DFT results

Pt15Mn4Ti (space group P4/mmm) / r2SCAN / average partial charge on titanium by Bader partitioning 1.70 e / average partial charge on manganese by Bader partitioning 1.12 e / average partial charge on platinum by Bader partitioning -0.41 e
SnRhLa (space group Pnma) / r2SCAN / reflectivity (450 nm) 50 % / reflectivity (550 nm) 44 % / reflectivity (633 nm) 46 % / reflectivity (650 nm) 47 %
(1 0 0) Ti8ON4 surface (space group P-4m2) / r2SCAN / specific surface energy 1.7 J/m²
CdTe, at T = 300 K / r2SCAN+rVV10 / percentage ratio of third-order to harmonic forces under classical thermal sampling 25 / percentage of the inverse lifetime of heat-carrying phonons due to four-phonon collisions 35 / wave-like tunneling share of κ_L in percent 2
VTiO3 (space group R3c) / GW (G0W0 from r2SCAN) / renormalisation factor Z at the valence-band maximum 0.59 / quasi-particle pole strength at the conduction band bottom 0.63
YSi (space group Pnma), (001) surface, ending in YSi over YSi / r2SCAN / mean of the two principal surface stresses (tension positive) 0.3 N/m
SnPd3O8 (space group P2/m), temperature: 300 / HSE06 / largest principal value of the lattice thermal conductivity tensor at room temperature (HSE06, phonon BTE) 103.41 W/(m·K) / HSE06-BTE average κ_lat at room temperature with no isotope scattering 51.40 W/(m·K) / fraction of the scattering of heat-carrying phonons arising from four-phonon (4ph) processes in an HSE06 Boltzmann transport calculation at room temperature 5.8 % / cutoff MFP giving half of the total lattice thermal conductivity at room temperature by the BTE with the HSE06 hybrid functional 104.1 nm / lattice thermal conductivity κ_a at room temperature (Boltzmann transport, HSE06 hybrid functional) 5.50 W/(m·K) / bb component of the lattice thermal conductivity tensor at room temperature (BTE with HSE06 force constants) 103.41 W/(m·K)
Nb2LaSrO6 (space group I-42m) / PBEsol / cell volume per atom 13 A^3/atom
Al2Ca4Si2O11 (space group C2), V(Ca), 2a position with (x, y, z) = (0, 0, 0) / HSE06 (remark: further charges may be stable) / acceptor ionization energy (0/-1) 0.54 eV / (0/-1) defect level below the bottom of the conduction band 6.03 eV / (-1/-2) defect level above the top of the valence band 1.15 eV / (-1/-2) defect level below the bottom of the conduction band 5.42 eV
Mg2P2Se6 (space group C2/m), at T = 300 K / r2SCAN+rVV10 / κ_L along a 7.5 W/(m·K) / κ_lat (b axis) 6.8 W/(m·K) / κ_lat (c axis) 2.0 W/(m·K)
RhNi2Ta2 (space group P4/mbm) / r2SCAN / mean atoms-in-molecules (AIM) basin volume for Ta 13.0 Å^3 / mean atoms-in-molecules (AIM) basin volume for Ni 13.0 Å^3 / mean atoms-in-molecules (AIM) basin volume for Rh 18.0 Å^3
HfGeO4(001) on top of InSb(100) / r2SCAN+rVV10 with HSE06 band edges / barrier height for holes going from HfGeO4 to InSb -4.87 eV / barrier height for electrons going from InSb to HfGeO4 1.28 eV
VMnRbO4 (space group P6_3) / r2SCAN+U / distance to the convex hull 0.0 meV/atom / density 3.42 g/cm3
K2S(110) on top of Si(110), lattice match 3 / r2SCAN+rVV10 with HSE06 band edges / barrier height for holes going from K2S to Si -2.06 eV / barrier height for electrons going from Si to K2S 0.181 eV
Ti3ZnSr4O12 (space group Im-3m) / r2SCAN / average partial charge on strontium by Bader partitioning 1.64 e / average partial charge on zinc by Bader partitioning 1.49 e / average partial charge on titanium by Bader partitioning 2.32 e / average partial charge on oxygen by Bader partitioning -1.25 e
SnCd2SiAs4 (space group I-4), Li(Cd), Wyckoff site 2c, atomic coordinates 0, 0.5, 0.25 / r2SCAN+rVV10 with HSE06 band edges / acceptor ionization energy (0/-1) 0.02 eV / (0/-1) defect level below the bottom of the conduction band 0.90 eV
MoVO5 (space group Cm), at T = 600 K / r2SCAN+U / κ_L along a 2.9 W/(m·K) / κ_lat (b axis) 6.3 W/(m·K) / κ_lat (c axis) 2.8 W/(m·K)
AlMg30CuO32 (space group P4/mmm) / r2SCAN / average on-site IFC (Cu) 59 N/m / average on-site IFC (Mg) 193 N/m / average on-site IFC (Al) 299 N/m / average on-site IFC (O) 201 N/m
GaSrAs (space group Pnma) / r2SCAN+rVV10 / single-crystal elastic constant C44 25.0 GPa / single-crystal elastic constant C55 28.9 GPa / single-crystal elastic constant C66 41.6 GPa
Ti4C2O (space group C2/m) / r2SCAN / EFG tensor eigenvalue V_zz for C 0.18 ×10²¹ V/m² / quadrupole asymmetry parameter for carbon 0.86 / EFG tensor eigenvalue V_zz for O -2.06 ×10²¹ V/m² / quadrupole asymmetry parameter for oxygen 0.72 / abs(C_Q) for O 1.28 MHz / O NQR frequency ν_NQR (highest line) 0.354 MHz
BS (space group P-3m1) / r2SCAN+rVV10 / relative total energy (R3m phase taken as zero) -4.84 meV/atom
Zn2SnO4(101) [spinel (111)] with a Mo2GaC(0001) overlayer / r2SCAN+rVV10 (remark: this method failed a lab check: work of separation) / work of separation per unit area 2.75 J/m²
CaK2GeO4 (space group I-4) / BEEF-vdW / effective mass of electrons 0.46 m_0
Ga2InZnBa (space group Imm2) / r2SCAN / EFG tensor eigenvalue V_zz for Ba 4.29 ×10²¹ V/m² / quadrupole asymmetry parameter for barium 0.09 / abs(C_Q) for Ba 24.5 MHz / Ba NQR frequency ν_NQR (highest line) 12.2 MHz / EFG tensor eigenvalue V_zz for Zn -1.56 ×10²¹ V/m² / quadrupole asymmetry parameter for zinc 0.81
SnTe (space group P2_13) / r2SCAN+rVV10 / net magnetic moment μ 0.0 μ_B/atom
AuC2N3 (space group Cmcm), -2.4% biaxial strain in the (001) plane / HSE06+D3 / a 3.466 Å / unit cell dimension b 6.027 Å / unit cell dimension c 16.70 Å / density 5.007 g/cm3 / average distance from each atom to its closest neighbor 1.312 Å / minimum distance from Au to its nearest neighbors 1.956 Å
Cd4BeSe5 (space group I-4), In on Cd's site, in the growth that favours it most / r2SCAN+rVV10 with HSE06 band edges / energy of defect formation with the Fermi level at the gap centre -0.26 eV
Ca2Ni4SiP3 (space group P4mm) / r2SCAN / average interband ε₂ between 800 and 2500 nm 24
UPbNa2O6 (space group R3) / r2SCAN / distance to the convex hull 27 meV/atom / atomisation energy per atom 4.98 eV atom⁻¹ / density 7.07 g/cm3 / formation energy with SOC -2.234 eV atom⁻¹
YRh6Ge3Si (space group P-6m2) / r2SCAN (remark: metallic, and in good metals electrons carry most of the heat) / bulk/shear modulus ratio 2.27 / longitudinal elastic wave velocity (v_l) 5.82 km s⁻¹ / S-wave velocity V_S 3.07 km s⁻¹ / average sound speed v_avg 3.43 km s⁻¹ / Debye characteristic temperature 413 K / minimum lattice thermal conductivity κ_min 1.1 W/(m·K)
Cd4Te3Se (space group P-43m), N(Te), in the growth regime where the defect forms most readily / r2SCAN+rVV10 with HSE06 band edges / energy of defect formation with the Fermi level at the gap centre 2.85 eV
MoIn2O6 (space group P4_2/mnm) / r2SCANh, of the electrons alone, at long wavelengths / n_max − n_min 0.116 / refractive index (RI) 2.302